DFT results

According to GGA-PBE, YSc2SbO4 [P4/mmm] has a unit cell volume (Z = 1) of 135.2 Å³ and a volume per atom of 16.90 Å³.
At the BEEF-vdW level, In2LaPt [Cmcm, #63] shows a unit cell volume (16 atoms) of 393.8 Å³ and a volume per atom of 24.61 Å³.
At the MACE-MPA-0 (machine-learned potential) level, MnNi4 [I4/m, #87] shows a unit cell volume of 113.4 Å³ and a number of atoms in the cell of 10.
At the PET-MAD-S 1.6 (machine-learned potential) level, chalcopyrite copper gallium sulfide [I-42d, #122] shows a unit cell volume of 298.3 Å³ and a number of formula units Z of 4.
At the MACE-MPA-0 (machine-learned potential) level, ordered InP0.5As0.5 [P-4m2, #115] shows a unit cell volume of 112.3 Å³ and a number of atoms in the cell of 4.
According to vdW-DF-C09, K3Cd2Cl7 [I4/mmm, #139] has a unit cell volume (Z = 2) of 659.8 Å³ and a volume per atom of 27.49 Å³.
According to r²SCAN, Mg3AgCu2 [P-3m1] has a unit cell volume (Z = 1) of 97.01 Å³ and a volume per atom of 16.17 Å³.
According to r²SCAN, Hf4NbC4 [I4/m, #87] has a unit cell volume of 243.9 Å³ and a number of atoms in the cell of 18.
At the GGA-PBEsol level, Hf2ZrC3 [P21/m, #11] shows a unit cell volume of 148.6 Å³ and a number of formula units Z of 2.
At the MACE-MPA-0 (machine-learned potential) level, L10 NiFe (remark: not the ground state) shows a unit cell volume (Z = 1) of 22.77 Å³ and a volume per atom of 11.38 Å³.
At the r²SCAN+rVV10 level, Ca3MgPBiI2 [Pm, #6] shows a unit cell volume of 251.8 Å³, a number of atoms in the cell of 8 and a volume per atom of 31.47 Å³.
According to LAK, Na2CdSiSe4 [I-42m, #121] has a unit cell volume of 454.9 Å³, a number of formula units Z of 2 and a volume per atom of 28.43 Å³.
According to r²SCAN, MnCu4Sn [F-43m, #216] has a unit cell volume of 331.9 Å³, a number of atoms in the cell of 24 and a volume per atom of 13.83 Å³.
According to r²SCAN, RbGaTe2 [I4/mcm, #140] has a unit cell volume (Z = 4) of 557.4 Å³.
At the r²SCAN+rVV10 level, Ba3AsBr3 [Pmmm, #47] shows a unit cell volume (7 atoms) of 287.1 Å³.
According to r²SCAN, PaMnB2 [Pnma, #62] has a unit cell volume (Z = 4) of 184.2 Å³.
According to r²SCAN+U+rVV10, Cs2AgCrI6 [Fm-3m, #225] has a unit cell volume of 1518 Å³ and a number of atoms in the cell of 40.
At the LDA level, SnZnO2 [P4mm, #99] shows a unit cell volume (4 atoms) of 64.37 Å³.
According to optB88-vdW, GaP (gallium phosphide) [Cmc21, #36] has a unit cell volume (Z = 4) of 170.4 Å³ and a volume per atom of 21.30 Å³.
According to SevenNet-l3i5 (machine-learned potential), Hf3NbC2N2 [P-6m2] has a unit cell volume of 96.58 Å³ and a number of atoms in the cell of 8.
According to r²SCAN-L, CoPt3Si8 [Pm-3m, #221] has a unit cell volume of 182.8 Å³ and a number of formula units Z of 1.
At the r²SCAN+rVV10 level, Li7Cr2O2F9 [C2/m] shows a unit cell volume of 379.2 Å³ and a number of atoms in the cell of 40.
At the r²SCAN+rVV10 level, NaLi13Cu7Sn7 [R3m, #160] shows a unit cell volume (hexagonal axes, 84 atoms) of 1305 Å³.
According to rigid-ion Morse (force field), scheelite-type zirconium silicate has a unit cell volume (Z = 4) of 238.5 Å³ and a volume per atom of 9.936 Å³.
At the GGA-PBEsol level, La3RuTe [C2/m] shows a unit cell volume (Z = 4) of 571.9 Å³.
At the BLYP level, YNiSi3 [Cmmm] shows a unit cell volume (Z = 4) of 344.6 Å³.
At the PET-MAD-S 1.6 (machine-learned potential) level, InGaAl4As6 [P3m1] shows a unit cell volume of 285.6 Å³ and a number of formula units Z of 1.
At the GGA-PBEsol level, NbMo3Co3 [P-6m2, #187] shows a unit cell volume (Z = 1) of 92.53 Å³.
At the r²SCAN+SOC level, TaRu3Al2 [Cmmm, #65] shows a unit cell volume (12 atoms) of 169.5 Å³.
According to r²SCAN+rVV10, ZnAu3GaSe4 [P2/m, #10] has a unit cell volume (18 atoms) of 429.5 Å³.
At the EAM (force field) level, D0a MoNi3 (remark: doubtful: it relaxed to a cell whose proportions differ from the given one's by over 8%) shows a unit cell volume (Z = 2) of 95.69 Å³.
At the r²SCAN level, ScZr2N3 [C2/m, #12] shows a unit cell volume of 283.7 Å³, a number of formula units Z of 4 and a volume per atom of 11.82 Å³.